DFT results

TiFe₈Ru₂Si₉ (112̄0) (R3̄m) (non-spin-polarized) was studied in GGA-PBEsol, where its E_vac − E_F equals 4.93 eV. Within r²SCAN+rVV10, Ba₂Pt₃AuBi₄ (P4̄m2) is found to have an unscreened Drude ħω_p of 3.87 eV, a lowest bare plasma energy over all polarisations of 2.39 eV, a lowest plasmon frequency of 11.07 eV, a negative of the ratio of the real to the imaginary part of the permittivity at 633 nm of 0.15, a solar energy absorption of an opaque layer of 44 % and a luminous transmittance of a 10 nm thick film of 34 %. Ni₆Cu₃Sn₂Sb (101̄0) (P3̄m1) (7.2-Å-thick slab) was studied in r²SCAN, where its surface energy γ equals 1.36 J/m2. BaAgCd₂ (Cmcm) was studied in r²SCAN, where its interband imaginary permittivity ε″ at 3 eV equals 12 and its interband imaginary permittivity ε″ at 5 eV equals 2.3. Within AMSET without the carriers' screening of phonons (r²SCAN's bands fitted to HSE06's, with spin-orbit coupling), CdInSbTe (R3m) is found to have an AMSET thermopower at n = 10¹⁹ cm⁻³ and T = 600 K of -82 μV/K, a polar optical phonon scattering rate of electrons in the pure crystal at 600 K of 18.8 per ps, a Fröhlich scattering fraction for electrons in the impurity-free crystal at 600 K of 93 % and an electrical conductivity at an electron concentration of 10¹⁹ cm⁻³ and 600 K (AMSET) of 865 S/cm. The (110) surface of CaO2 (Pna21) (ending in O over O and CaO, from the bulk band edges) was studied in r²SCAN, where its surface EA equals 0.96 eV. Ge₃O₄ (100) (P4₂/mbc) (terminated by Ge (out of GeO₂) over 2 O (out of GeO₂) and Ge) was studied in r²SCAN, where its out-of-plane displacement of outer germanium atoms (positive away from the slab centre) equals -0.20 angstrom. Within r²SCAN, Ni8P (I4/mmm) is found to have a ρ × λ (worst axis) of 8.86 ×10⁻¹⁶ Ω m² and a charge-current spin polarization P_j of 13 %. Within r²SCAN, YPb₂SbO₆ (C2/m) is found to have a ΔE_f of -2.06 eV/atom. Within r²SCAN, YSF (C2/m) is found to have a ΔE_f of -3.28 eV/atom. Within r²SCAN, Er₂CuGe₆ (Amm2) is found to have a ΔE_f of -0.42 eV/atom. Within r²SCAN, FeIrCuGa (F-43m) is found to have an optical reflectivity R at 450 nm of 47 %, an optical reflectivity R at 550 nm of 46 %, an optical reflectivity R at 633 nm of 53 % and an optical reflectivity R at 650 nm of 53 %. AgHg₂GaSe₂S₂ (Cm) (fixed AgHg₂InSe₂S₂ cell) was studied in GGA-PBEsol (remark: without LO-TO splitting), where its maximum zone-center phonon frequency (no LO-TO splitting) equals 302 cm⁻¹. MnV₂TeO₇ (P1̄) was studied in r²SCAN+U, where its G-modulus equals 35.2 GPa, its Young's modulus of elasticity equals 89.9 GPa, its Poisson's ratio σ equals 0.28, its mass per unit volume equals 4.56 g cm⁻³, its bulk modulus −V(∂P/∂V) equals 62.0 GPa and its universal anisotropy equals 1.3. Within r²SCAN, Cd₄SF₆ (P4₂/nmc) is found to have an E_above_hull of 27 meV atom⁻¹, an E_coh of 3.30 eV/atom and a mass per unit volume of 5.79 g cm⁻³. Within r²SCAN, KLiCeO3 (P21/m) is found to have an effective mass of holes in the [101] direction of 4.7 m_0, an effective mass of holes in the b direction of 5.9 m_0 and an effective mass of holes in the [101̄] direction of 34 m_0.